According to r²SCAN, CoFe<sub>3</sub> [Cmmm, No. 65] has a total spin moment of 9.84 μB/formula unit.

At the r2SCAN+rVV10 level, Mn<sub>2</sub>CuTlTe<sub>3</sub> [Amm2, No. 38] shows a total magnetic moment of 0.00 μB per formula unit.

According to r2SCAN+rVV10, Ga<sub>2</sub>Pd<sub>4</sub>RhGe [Pbam, No. 55] has a net magnetic moment of 0.00 μB/formula unit.

At the HSE06 level, Al<sub>4</sub>Co<sub>6</sub>RhAg<sub>5</sub> [Fmm2, No. 42] (remark: another spin order may be lower) shows a total magnetic moment per formula unit of 10.10 μ_B.